Simulation summary

| compound | symmetry | method | remark | total spin moment [μB per formula unit] |
|---|---|---|---|---|
| TiTaO4 | P-4m2, No. 115 | GGA-PBE | another spin order may be lower | 0.91 |
| WNi14Al | P4/mmm, No. 123 | r²SCAN | - | 5.91 |
| La2ZnBi4 | P-4m2, No. 115 | r2SCAN+rVV10 | - | 0.00 |
| TiVCr2N4 | Pmmm, No. 47 | GGA-PBEsol | doubtful: it relaxed to a cell whose proportions differ from the given one's by over 8%; another spin order may be lower | 4.12 |
| MnAl3 | Pm-3m, No. 221 | r²SCAN | - | 0.00 |
| Y2SnSe4 | C2/m | r2SCAN+rVV10 | - | 0.00 |
| Ba2GeAs2 | P21/c | r²SCAN | - | 0.00 |
| Fe2PdPt | I-4m2, No. 119 | GGA-PBEsol | another spin order may be lower | 6.50 |